Simulation summary

We ran PBEsol+DMFT on Mo3Pt12Al (P4/mmm) (on the lattice of Cr3Pt12Al) and found that its electronic heat capacity coefficient is 75.62 mJ/(mol K²).
We ran r2SCAN with the coupling to phonons on InHf₂C MAX phase (No. 194) and found that its r2SCAN Sommerfeld coefficient is 2.61 mJ/(mol K²). Experiment gives InHf2C (P63/mmc) a Sommerfeld coefficient of 3.4 mJ/(mol K²) (211 MAX phase, low-temperature heat capacity).